DFT results

PBEsol+DMFT run on HfMn4P2 in P42/mnm finished: γ_el = 24.703 mJ/(mol K²)
PBEsol+DMFT run on Co6PtPd in Cm, #8 finished: γ_el = 144.40 mJ/(mol K²)
DFT (r2SCAN) run on ordered Mg1.5Zn0.5Pt in Cmmm, #65 finished: ΔE_hull = 70 meV/atom, cohesive energy per atom = 3.64 eV atom⁻¹, N(E_F) = 0.30 per eV per atom, γ_band = 2.10 mJ/(mol K²), calculated density = 9.16 g/cm³, ΔE_f with SOC = -0.617 eV atom⁻¹
DFT (r2SCAN) run on CaZn2Ge2 in C2/m, #12 finished: ΔE_hull = 13 meV/atom, cohesive energy per atom = 2.94 eV atom⁻¹, N(E_F) = 0.11 per eV per atom, γ_band = 1.30 mJ/(mol K²), calculated density = 5.49 g/cm³
PBEsol+DMFT run on HfCo2BGe in I4mm, #107 finished: γ_el = 8.655 mJ/(mol K²)
PBEsol+DMFT at 600 K with a fixed double counting run on YTh3Cr8Al6C6 in Cm, #8, double counting: fixed, bands: pbesol, kelvin: 600 finished: minimum of the magnetic-ion character at the VBM and at the CBM (DMFT, 0 if gapless or if the gap is set by a wide band) = 0.00 %, electronic heat capacity coefficient by DMFT = 74 mJ/(mol K²)
PET-OMAD-S (machine-learned potential) run on KMgSb in P4/nmm, #129 finished: minimum optical phonon frequency ω_min at the Γ point (imaginary modes negative) = 75.04 cm-1, mean linear expansion coefficient α at 300 K = 25.48 ppm/°C, linear thermal expansion coefficient perpendicular to the c axis at 300 K = 24.52 ppm/°C, c-axis coefficient of thermal expansion (CTE) at 300 K = 27.40 ppm/°C, Grüneisen parameter at 300 K = 1.359, C_p(300 K) = 74.13 J/(mol K)
DFT (r2SCAN) run on BaNiGe in C2/m, #12 finished: ΔE_hull = 0.0 meV/atom, cohesive energy per atom = 4.07 eV atom⁻¹, N(E_F) = 0.58 per eV per atom, γ_band = 4.11 mJ/(mol K²), calculated density = 5.89 g/cm³
DFT (r2SCAN) run on MnNi4Au in F-43m, #216 finished: ΔE_hull = 87 meV/atom, cohesive energy per atom = 4.27 eV atom⁻¹, N(E_F) = 0.89 per eV per atom, γ_band = 12.54 mJ/(mol K²), calculated density = 10.94 g/cm³, ΔE_f with SOC = -0.065 eV atom⁻¹
DFT (r2SCAN) run on FeNi3Pt in P-1, #2 finished: ΔE_hull = 66 meV/atom, cohesive energy per atom = 4.99 eV atom⁻¹, N(E_F) = 0.83 per eV per atom, γ_band = 9.80 mJ/(mol K²), calculated density = 11.92 g/cm³, ΔE_f with SOC = -0.126 eV atom⁻¹
PBEsol+DMFT run on VNiAs in Pnma, #62, uniaxial [100] strain of +3% finished: γ_el = 4.005 mJ/(mol K²)
r²SCAN+rVV10 run on a-Te41Se28Ge25Si6 (remark: a learned potential made the glass) finished: vibrational entropy (300 K) = 5.18 k_B per atom, zero-point energy per atom = 25.5 meV/atom
DFT (r2SCAN) run on YPd3Au3 in R-3, #148 finished: ΔE_hull = 59 meV/atom, cohesive energy per atom = 4.32 eV atom⁻¹, N(E_F) = 0.38 per eV per atom, γ_band = 6.30 mJ/(mol K²), calculated density = 13.51 g/cm³, ΔE_f with SOC = -0.509 eV atom⁻¹
DFT (r2SCAN) run on ordered Ta0.5Nb0.5W2Mo in P-4m2, #115 finished: ΔE_hull = 6 meV/atom, cohesive energy per atom = 7.29 eV atom⁻¹, N(E_F) = 0.42 per eV per atom, γ_band = 4.00 mJ/(mol K²), calculated density = 15.35 g/cm³, ΔE_f with SOC = -0.094 eV atom⁻¹
DFT (r2SCAN) run on W3RuIr2 in P4/mmm finished: ΔE_hull = 70 meV/atom, cohesive energy per atom = 7.57 eV atom⁻¹, N(E_F) = 0.58 per eV per atom, γ_band = 8.22 mJ/(mol K²), calculated density = 19.34 g/cm³, ΔE_f with SOC = -0.155 eV atom⁻¹
r²SCAN+U run on BiCrSnO6 in P42nm, #102 finished: Cv (T = 50 K) = 20.7 J/(mol K), Cv (T = 100 K) = 63.9 J/(mol K), Cv (T = 200 K) = 130.5 J/(mol K), Cv (T = 298 K) = 168.3 J/(mol K), Cv (T = 600 K) = 207.0 J/(mol K), Cv (T = 1000 K) = 217.8 J/(mol K)